DFT results

formula & method & remark & result \\
\hline
non-crystalline Si$_{0.86}$Y$_{0.14}$O$_{0.4}$N$_{1.02}$ & r2SCAN with HSE06's shift & a learned potential made the glass & calculated Tauc optical gap 4.576 eV; refractive index at 633 nm 1.960 \\
non-crystalline ZrO$_2$/Bi$_2$O$_3$-doped Ta$_2$O$_5$ (13.1 mol% ZrO$_2$ and 11.2 mol% Bi$_2$O$_3$) & r2SCAN with HSE06's shift & a learned potential made the glass & calculated Tauc optical gap 4.488 eV; refractive index at 633 nm 2.166 \\
non-crystalline Ge$_{43}$Te$_{31}$As$_{26}$ & r2SCAN with HSE06's shift & a learned potential made the glass; this method failed a lab check: Tauc gap, between like materials & calculated Tauc optical gap 0.393 eV \\
non-crystalline Si$_{0.79}$Al$_{0.21}$O$_{1.55}$N$_{0.23}$ & r2SCAN with HSE06's shift & a learned potential made the glass & calculated Tauc optical gap 6.327 eV; refractive index at 633 nm 1.594 \\
non-crystalline Al$_{0.8}$Si$_{0.13}$B$_{0.07}$O$_{0.63}$N$_{0.63}$ & r2SCAN with HSE06's shift & a learned potential made the glass & calculated Tauc optical gap 4.66 eV; refractive index at 633 nm 1.880 \\
amorphous Nb51Ti27La22 oxide & r2SCAN with HSE06's shift & a learned potential made the glass & calculated Tauc optical gap 4.297 eV; refractive index at 633 nm 2.189 \\
non-crystalline Si$_{29}$S$_{24}$Se$_{24}$Ge$_{23}$ & r2SCAN with HSE06's shift & a learned potential made the glass; this method failed a lab check: Tauc gap, between like materials & calculated Tauc optical gap 1.46 eV \\
non-crystalline Ta$_2$O$_5$-TiO$_2$-SiO$_2$-Nb$_2$O$_5$ (30.5 mol% SiO$_2$, 23.8 mol% Ta$_2$O$_5$ and 8.6 mol% Nb$_2$O$_5$, balance TiO$_2$) & r2SCAN with HSE06's shift & a learned potential made the glass & calculated Tauc optical gap 4.511 eV; refractive index at 633 nm 2.015 \\
non-crystalline B$_2$O$_3$-doped SiO$_2$ (11.7 mol% B$_2$O$_3$) & r2SCAN with HSE06's shift & a learned potential made the glass & calculated Tauc optical gap 8.288 eV; refractive index at 633 nm 1.465 \\
amorphous Si65Mg23B12 oxynitride with 22% N & r2SCAN with HSE06's shift & a learned potential made the glass & calculated Tauc optical gap 5.930 eV; refractive index at 633 nm 1.639 \\
non-crystalline SiO$_2$/Nb$_2$O$_5$-doped TiO$_2$ (9.3 mol% SiO$_2$ and 3.6 mol% Nb$_2$O$_5$) & r2SCAN with HSE06's shift & a learned potential made the glass & calculated Tauc optical gap 3.957 eV; refractive index at 633 nm 2.348 \\
non-crystalline B$_2$O$_3$/Na$_2$O-doped Al$_2$O$_3$ (15 mol% B$_2$O$_3$ and 8 mol% Na$_2$O) & r2SCAN with HSE06's shift & a learned potential made the glass & calculated Tauc optical gap 5.756 eV; refractive index at 633 nm 1.626 \\